{"formula": "tetragonal YV2Pd9", "sg": "P4/mmm, #123", "xc": "r²SCAN", "energy above hull [meV/atom]": 15, "cohesive energy [eV/atom]": 4.66, "states at Fermi level [per eV per atom]": 0.49, "unenhanced Sommerfeld coefficient [mJ/(mol K²)]": 13.8, "density [g/cm³]": 10.31}
{"formula": "orthorhombic MgZrGaAl", "sg": "Pmmm, #47", "xc": "r²SCAN", "energy above hull [meV/atom]": 41, "cohesive energy [eV/atom]": 3.90, "states at Fermi level [per eV per atom]": 0.26, "unenhanced Sommerfeld coefficient [mJ/(mol K²)]": 2.44, "density [g/cm³]": 4.89}
{"formula": "tetragonal Ba3SrCu2O4Se2", "sg": "I4mm, #107", "xc": "PBEsol+DMFT", "electronic heat capacity coefficient γ [mJ/(mol K²)]": 12.08}
{"formula": "BaRu2O6", "sg": "Pbam", "xc": "PBEsol+DMFT", "electronic heat capacity coefficient γ [mJ/(mol K²)]": 19.404}